Simulation summary

compound	symmetry	system	method	remark	result
BaH2I	Fmmm	-	r2SCAN+rVV10	-	ΔHf -1.1 eV/atom
Ge14Si17P	Pm	-	DFT-r2SCAN	-	phosphorus 3p occupation number per atom 3.5; centroid of the occupied P 3p PDOS (EF = 0) -6.01 eV
HgCoPu2O8	Cmmm	-	r2SCAN+U	-	main component Vzz of the EFG tensor at Co 9.62 ×10²¹ V/m²; EFG asymmetry parameter η at the Co site 0.44; magnitude of CQ(Co) 97.7 MHz; highest NQR transition frequency for Co 20.5 MHz
Ta2VIr	Fm-3m	-	DFT-r2SCAN	-	5d-projected local density of states at the Fermi level per eV per tantalum atom 0.18; 3d-projected local density of states at the Fermi level per eV per vanadium atom 0.31; 5d-projected local density of states at the Fermi level per eV per iridium atom 0.18
Y3Ga5ZrO14	P321	-	DFT-r2SCAN	-	E_hull 80 meV atom⁻¹; energy of cohesion 5.99 eV/atom; theoretical density 5.45 g/cm³
CsGdHgSe3	Cmcm	-	r2SCAN+rVV10	-	high-frequency edge of the phonon DOS 200 cm^-1; frequency of the highest longitudinal optical (LO) mode at the Γ point 200 cm^-1; average phonon frequency ⟨ω⟩ 102 cm^-1; ΘD from the first moment of the phonon DOS 197 K; max. phononic bandgap width 0 cm^-1; zero-point vibrational energy 19.1 meV atom⁻¹
PtAu	Pmma	-	DFT-PBEsol	-	DOS within ~0.2 eV of EF 0.827 states/eV per atom; mean Fermi velocity ⟨vF⟩ 4.293 10⁵ m/s; Hill-averaged shear modulus GH 43.38 GPa; E_VRH 122.1 GPa; VRH Poisson's ratio 0.408; vL (polycrystal) 3.702 km/s
CaYbAt4	P2/m	-	r2SCAN+rVV10	-	mean Bader effective charge QB of Ca 1.48 e; mean Bader effective charge QB of Yb 1.43 e; mean Bader effective charge QB of At -0.73 e
FeV2O4	C2/c	-	DFT-HSE06	-	theoretical band-gap energy 2.2 eV
pyrochlore cadmium pyrotantalate	-	holes	r2SCAN + spin-orbit coupling	-	peak thermoelectric power factor per relaxation time at 300 K 36 ×10¹⁰ W/(m K² s); peak thermoelectric power factor per relaxation time at 600 K 44 ×10¹⁰ W/(m K² s); peak thermoelectric power factor per relaxation time at 900 K 45 ×10¹⁰ W/(m K² s)
Ti2Fe4Al3	R-3m	-	DFT-PBEsol	the magnetic order is undecided	maximum atomic magnetic moment μ_max 0.99 μB; magnetisation μ0M 0.32 T; magnitude of the spin polarisation of the Fermi-level density of states 39 %; magnetic energy difference ΔE = E_other − EFM (lowest-energy other order) 2 meV per magnetic atom
MnPa2SeS4	C2/m	-	DFT-r2SCAN	-	density of states at the Fermi level 0.095 per eV per atom
Ir2AuZn3	Cmmm	-	DFT-r2SCAN	-	density of states at the Fermi energy including spin-orbit interaction 0.19 per eV per atom
MnFe6Ge	P-6m2	-	r2SCAN + spin-orbit coupling	-	spin part of the magnetisation 1.24 T
SrIrF5	C2/c	-	DFT-r2SCAN	-	conduction-band effective mass along c 0.51 m0; effective electron mass in the b direction 30 m0
Cm6WO12	R-3	-	DFT-r2SCAN	-	density of states effective mass for electrons 13 m0; 300 K effective density of conduction-band states NC 1.1e+21 per cm³; spacing of the two lowest conduction bands in the spin channel of the CBM 0.09 eV; valence-band hole effective mass 8.8 m0; hole DOS mass mdh 9.8 m0; hole effective density of states (Nv) at 300 K 7.7e+20 per cm³
Ti6FeRu	I4/mmm	-	DFT-r2SCAN	-	C11 216 GPa; C12 125 GPa; C13 90.6 GPa; C33 210 GPa; C44 69.1 GPa; C66 94.7 GPa
Sr2TeCl2	P-3m1	-	rev-vdW-DF2	doubtful	hole effective mass mh* harmonically averaged over directions 0.769 m0
LaPdIn2	Cmcm	neutral vacancy on the palladium sublattice (VPd), Pd-rich limit	DFT-r2SCAN	-	E_f (unrelaxed) 2.12 eV; Δμ_tot 0.0 μB
Na2BrF8	C2/m	-	DFT-r2SCAN	-	onset of opposite-spin states below the top of the valence band 0.00 eV; CBM offset between the two spin channels 1.64 eV
NbFeAs	F-43m	-	r2SCAN shifted to the HSE06 gap	-	static index of refraction (electronic only) 4.22; optical permittivity ε_opt 17.8; RI at 589 nm 5.04; direct optical absorption onset E_onset at 1 μm⁻¹ 2.30 eV; theoretical onset–gap separation (E_onset − E_gap) 0.95 eV; direct optical absorption onset E_onset at 10 μm⁻¹ 2.80 eV
Ag2CdSiSe3S	Cm	vacancy on the silicon sublattice (VSi)	r2SCAN+rVV10 with HSE06 band edges	-	trap level Et − Ev (2+/+) 0.46 eV; trap depth Ec − Et (2+/+) 1.06 eV; trap level Et − Ev (−/2−) 1.08 eV; trap depth Ec − Et (−/2−) 0.44 eV
CaIn6Sn2	P-3m1	-	DFT-r2SCAN	-	ωp 5.70 eV; rms band velocity at the Fermi level 8.84 ×10⁵ m/s; product of electrical resistivity ρ and carrier mean free path λ 15.1 ×10⁻¹⁶ Ω m²; lowest free-carrier plasma energy 3.61 eV; highest plasma frequency ωp in any direction 6.49 eV; best-axis ρλ 12.0 ×10⁻¹⁶ Ω m²
MgZn2S3	Cmc21	-	DFT-r2SCAN	signs depend on the cell's orientation	frequency-doubling coefficient d33 -6.11 pm/V; frequency-doubling coefficient d32 2.68 pm/V; frequency-doubling coefficient d31 2.45 pm/V
SrBiAs	Cmcm	-	r2SCAN+rVV10	-	4d-projected local density of states at the Fermi level per eV per strontium atom 0.24; 6s-projected local density of states at the Fermi level per eV per bismuth atom 0.037; 6p-projected local density of states at the Fermi level per eV per bismuth atom 0.53; 4s-projected local density of states at the Fermi level per eV per arsenic atom 0.030; 4p-projected local density of states at the Fermi level per eV per arsenic atom 0.37
(11-20)-oriented ZrNbAlC surface	P-3m1	8.0 Å thick film	MVS	-	work function 3.1 eV
La4CoO8	Cmmm	-	r2SCAN+U	-	magnetic moment per atom 0.1 μB per atom
Ga5O7(OH)	P63mc	n-type conduction	HSE06 + spin-orbit coupling	-	thermoelectric power at 300 K and a carrier density of 1e+18 cm⁻³ -331 uV/K; thermoelectric power at 300 K and a carrier density of 1e+19 cm⁻³ -150 uV/K; thermoelectric power at 300 K and a carrier density of 1e+20 cm⁻³ -40 uV/K
Ag2Cr2GeS6	C2/m	-	DFT-HSE06	-	optical permittivity ε_opt 6.82; optical refractive index 2.61; optical anisotropy Δn 0.281; sub-bandgap reflectance 0.199; electronic polarizability αe 35.9 Å³ per formula unit
LiBaCrF6	P21/c	-	r2SCAN+U	-	effective mass of holes in a direction inclined at 4° to [101] 24 m0
NbOF	P21/c	no spin	DFT-r2SCAN	-	theoretical density 5.45 g/cm³; energy of cohesion 6.00 eV/atom
K3In3OsO8	R-3m	-	DFT-r2SCAN	-	in-plane (ab) electron effective mass 3.1 m0; conduction-band effective mass along c 44 m0